DFT results

When Ba2FeTiO6 (R-3m) (element: Fe) is calculated with r2SCAN, calibrated, the isomeric shift of the ⁵⁷Fe Mössbauer line is 0.09 mm/s.